Computed values

cubic diamond (carbon) by r²SCAN → one-dimensional rms displacement of C atoms at 298 K 0.042 Å
rhombohedral NaSmSe2 (R-3m) by r2SCAN+rVV10 → one-dimensional rms displacement of Na atoms at 298 K 0.138 Å, one-dimensional rms displacement of Sm atoms at 298 K 0.093 Å, one-dimensional rms displacement of Se atoms at 298 K 0.095 Å
orthorhombic SrZrSe3 (strontium zirconium selenide) (Pnma) by r2SCAN+rVV10 → one-dimensional rms displacement of Sr atoms at 298 K 0.112 Å, one-dimensional rms displacement of Zr atoms at 298 K 0.094 Å, one-dimensional rms displacement of Se atoms at 298 K 0.093 Å
cubic CuAlCr4S8 (F-43m) by r²SCAN → one-dimensional rms displacement of Cu atoms at 298 K 0.096 Å, one-dimensional rms displacement of Al atoms at 298 K 0.078 Å, one-dimensional rms displacement of Cr atoms at 298 K 0.073 Å, one-dimensional rms displacement of S atoms at 298 K 0.077 Å
cubic GdNiSb by r²SCAN → one-dimensional rms displacement of Gd atoms at 298 K 0.071 Å, one-dimensional rms displacement of Ni atoms at 298 K 0.087 Å, one-dimensional rms displacement of Sb atoms at 298 K 0.071 Å
monoclinic La3BiO3 (C2/m) by r²SCAN → one-dimensional rms displacement of La atoms at 298 K 0.084 Å, one-dimensional rms displacement of Bi atoms at 298 K 0.094 Å, one-dimensional rms displacement of O atoms at 298 K 0.101 Å
tetragonal AgCuIn2S4 (I-42m) by r²SCAN → one-dimensional rms displacement of Ag atoms at 298 K 0.169 Å, one-dimensional rms displacement of Cu atoms at 298 K 0.141 Å, one-dimensional rms displacement of In atoms at 298 K 0.110 Å, one-dimensional rms displacement of S atoms at 298 K 0.112 Å
tetragonal Pd2NbAl (P4/mmm) by r²SCAN → one-dimensional rms displacement of Pd atoms at 298 K 0.071 Å, one-dimensional rms displacement of Nb atoms at 298 K 0.068 Å, one-dimensional rms displacement of Al atoms at 298 K 0.073 Å